amorphous SiO2, interstitial N, mean over sites | r2SCAN (remark: the same calculation in HSE06 failed its lab check; a learned potential made the glass) | (+1/0) level relative to the valence band maximum 1.34 eV | (0/-1) level relative to the valence band maximum 3.84 eV | (-1/-2) level relative to the valence band maximum 4.87 eV
MnBC5O5Cl2 (Fdd2) | r2SCAN+U+rVV10 | V_zz at the Mn nucleus -4.58 ×10²¹ V/m² | asymmetry parameter of the electric field gradient at Mn 0.42 | magnitude of the Mn quadrupole coupling constant 36.6 MHz | highest nuclear quadrupole resonance frequency of manganese 10.6 MHz | V_zz at the B nucleus 2.91 ×10²¹ V/m² | asymmetry parameter of the electric field gradient at B 0.58
BaB2S4 (Cc) | r2SCAN (remark: signs depend on the cell's orientation) | ionic Pockels tensor component r21^ion 0.80 pm/V | ionic Pockels tensor component r62^ion 0.68 pm/V | ionic Pockels tensor component r13^ion 0.78 pm/V | ionic Pockels tensor component r11^ion -1.03 pm/V | ionic Pockels tensor component r51^ion 0.66 pm/V | ionic Pockels tensor component r53^ion -0.44 pm/V
Ti(AsO4)F (C2/c) | r2SCAN | mean Bader effective charge Q_B of Ti 2.47 e | mean Bader effective charge Q_B of As 2.92 e | mean Bader effective charge Q_B of O -1.17 e | mean Bader effective charge Q_B of F -0.71 e